When LiBaPO4 in P31c is calculated with DFT-r2SCAN, the crystal density is 4.03 g/cm^3, the ΔE vs. competing phases is 7 meV atom⁻¹ and the cohesive energy is 5.55 eV/atom.